{"compound": "Amm2 BaTiO3(010) on Pnnm InS(010)", "method": "r²SCAN+rVV10 with HSE06 band edges", "valence offset (film less substrate) [eV]": -2.38, "conduction offset (film less substrate) [eV]": -0.756}
{"compound": "RuTe8Cl2", "space_group": "C2/c", "method": "r²SCAN+rVV10", "energy above hull [meV/atom]": 14, "cohesive energy [eV/atom]": 2.96, "density [g/cm³]": 6.10, "formation energy with spin-orbit coupling [eV/atom]": -0.288}
{"compound": "Ni3MnLa2As4", "space_group": "P-4m2", "method": "r2SCAN", "nearest neighbours (Ni–As) [Å]": 2.38, "nearest neighbours (Mn–As) [Å]": 2.52, "nearest neighbours (La–As) [Å]": 3.17}
{"compound": "potassium monophosphide", "space_group": "P212121", "method": "PET-OMAD-S (machine-learned potential)", "formation energy [eV/atom]": -0.4}
{"compound": "GaIn2AsSb2", "space_group": "P-4m2", "system": "at 2 GPa", "method": "PBEsol", "theoretical band gap [eV]": 0.0}
{"compound": "RhNi2", "space_group": "Cmcm", "method": "r2SCAN", "elastic constant (C11) [GPa]": 313, "elastic constant (C12) [GPa]": 177, "elastic constant (C13) [GPa]": 185, "elastic constant (C22) [GPa]": 325, "elastic constant (C23) [GPa]": 185, "elastic constant (C33) [GPa]": 317}
{"compound": "MgFeV4O12", "space_group": "C2/c", "method": "r²SCAN+U", "volume [Å³/atom]": 14}
{"compound": "CoTa2", "space_group": "I4/mcm", "system": "at 300 K", "method": "r2SCAN", "median free path (heat carriers) [nm]": 36, "median speed (heat carriers) [km/s]": 2.3, "median lifetime (heat carriers) [ps]": 19}